{"formula": "Ca1 Ga4", "sg": "I4/mmm", "case": "with the lattice vectors of BaGa₄", "xc": "GGA-PBEsol", "resistivity times mean free path, ρλ (along c) [10⁻¹⁶ Ω m²]": 20.26}
{"formula": "quadruple perovskite PrCu3Mn4O12", "sg": "Im-3", "xc": "r2SCAN+U", "interband ε2 (0.5 eV)": 4.7, "interband ε2 (0.75 eV)": 2.0, "interband ε2 (1 eV)": 1.5, "interband ε2 (1.25 eV)": 1.4, "interband ε2 (1.5 eV)": 3.5, "interband ε2 (2 eV)": 3.1}
{"formula": "Ga2 Se1 Te2", "sg": "Cc", "case": "electrons as charge carriers", "xc": "r2SCAN + SOC", "Seebeck coefficient at 300 K (doping 1e+18 per cm³) [μV/K]": -398, "Seebeck coefficient at 300 K (doping 1e+19 per cm³) [μV/K]": -211, "Seebeck coefficient at 300 K (doping 1e+20 per cm³) [μV/K]": -122, "Seebeck coefficient at 300 K (doping 1e+21 per cm³) [μV/K]": -69}
{"formula": "C₂₀H₂₀MnN₆O₁₀", "sg": "P1̄", "xc": "r2SCAN+rVV10", "magnetisation [T]": 0.11}
{"formula": "Cu1 Fe1 Se4", "sg": "P2/m", "xc": "r²SCAN", "log moment slope with log volume": 0.89, "hydrostatic bulk modulus [GPa]": 66.5}
{"formula": "Mn1 Pt1 Zn4", "sg": "P2₁/m", "xc": "r²SCAN", "nearest neighbours (Zn–Zn) [Å]": 2.46, "nearest neighbours (Mn–Pt) [Å]": 2.66}
{"formula": "Ba1 O6 Sn1 Sr1 Zr1", "sg": "F4̄3m", "case": "p-type conduction", "xc": "HSE06 + SOC", "Seebeck coefficient at 300 K (doping 1e+18 per cm³) [μV/K]": 726, "Seebeck coefficient at 300 K (doping 1e+19 per cm³) [μV/K]": 528, "Seebeck coefficient at 300 K (doping 1e+20 per cm³) [μV/K]": 332, "Seebeck coefficient at 300 K (doping 1e+21 per cm³) [μV/K]": 150}
{"formula": "Cl2 F2 Sn1", "sg": "I4₁/a", "xc": "r²SCAN", "shear modulus [GPa]": 4, "Young's modulus [GPa]": 10}
{"formula": "Al1 Ca2 O6 Ru1", "sg": "C2/m", "xc": "HSE", "electronic permittivity": 5.16, "refractive index": 2.27, "birefringence": 0.016, "reflectance below the gap": 0.151, "electronic polarisability [Å³ per formula unit]": 14.9}
{"formula": "Au5 Mg1 Zn6", "sg": "Immm", "xc": "r²SCAN", "states at the Fermi level per eV per atom of its element (Au 5d)": 0.048, "states at the Fermi level per eV per atom of its element (Zn 3d)": 0.004}
{"formula": "CoPdNi2", "sg": "P3m1", "xc": "HISS", "remark": "doubtful: the cells may be in different spin or electronic states, so their differences needn't come from the stated change", "net moment [μB per atom]": 0.96}
{"formula": "LaScPd6", "sg": "P4/mmm", "xc": "r²SCAN", "permittivity at 633 nm (ε1)": 20, "permittivity at 633 nm (ε2)": 20}
{"formula": "Ge2 P6 Sr5", "sg": "Pbam", "xc": "r2SCAN+rVV10", "states at the Fermi level per eV per atom of its element (Sr 4d)": 0.006, "states at the Fermi level per eV per atom of its element (Ge 4s)": 0.001, "states at the Fermi level per eV per atom of its element (Ge 4p)": 0.001, "states at the Fermi level per eV per atom of its element (P 3p)": 0.041}
{"formula": "BN (0001) [P6₃/mmc] on HgCdTe₂ (001) [P4̄m2] [zincblende (100)]", "xc": "r2SCAN+rVV10", "work of separation [J/m²]": 0.274, "shortest distance across [Å]": 3.48, "interface dipole [eV]": -0.252}
{"formula": "Ag1 Sb3 Sn2", "sg": "Cc", "case": "In_Sn center (site 2 of 2), 1 of 12 replaced", "xc": "TM", "density of states within about 0.4 eV of the Fermi level [states/eV per atom]": 0.211}
{"formula": "Mn1 Mo1 Nb4 (103)", "sg": "P4/mmm", "case": "non-spin-polarized", "xc": "r²SCAN", "surface energy [J/m²]": 2.52}
{"formula": "Co1 F6 Fr1 Mg1", "sg": "Imma", "xc": "r2SCAN+U", "field gradient Vzz (Fr) [×10²¹ V/m²]": -2.48, "field gradient's asymmetry (Fr)": 0.63, "field gradient Vzz (Mg) [×10²¹ V/m²]": -1.50, "field gradient's asymmetry (Mg)": 0.01, "quadrupole coupling size (Mg) [MHz]": 7.24, "highest NQR line (Mg) [MHz]": 2.17}
{"formula": "Ga1 La1 Se2", "sg": "Pmn2₁", "xc": "HSE", "computed band gap [eV]": 2.18}
{"formula": "Zr₀.₈B₀.₂ glass", "xc": "r²SCAN", "remark": "a learned potential made the glass", "Kubo-Greenwood resistivity at 300 K [μΩ cm]": 169}
{"formula": "Ni1 O3 Pt1 (112̄0)", "sg": "R3̄", "case": "5.1 Å slab", "xc": "HISS", "remark": "not the ground state", "surface ionization energy [eV]": 7.59}
{"formula": "Hf1 S8 Sn2 V1", "sg": "P3m1", "case": "under biaxial strain of +0.5% in the (0001) plane", "xc": "rev-vdW-DF2", "strain normal to the (0001) plane [%]": -0.413}
{"formula": "CmAtO5", "sg": "C2/c", "xc": "r²SCAN", "electrons per atom (filled shells, Cm 6d)": 1.2, "band centre from the Fermi level (filled shells, Cm 6d) [eV]": -2.90, "electrons per atom (filled shells, Cm 5f)": 7.0, "band centre from the Fermi level (filled shells, Cm 5f) [eV]": -1.03, "electrons per atom (filled shells, At 6p)": 1.5, "band centre from the Fermi level (filled shells, At 6p) [eV]": -5.84}
{"formula": "Y2RuGeSi", "sg": "C2/m", "xc": "r²SCAN", "resistivity times mean free path along worst axis [×10⁻¹⁶ Ω m²]": 46.8, "spin polarisation of current [%]": 33}
{"formula": "B2 RhGa", "sg": "Pm3̄m", "xc": "HSE06 + SOC", "undoped Seebeck coefficient with scattering by density of states (300 K) [μV/K]": 8, "undoped Seebeck coefficient with scattering by density of states (600 K) [μV/K]": 15, "undoped Seebeck coefficient with scattering by density of states (900 K) [μV/K]": 21}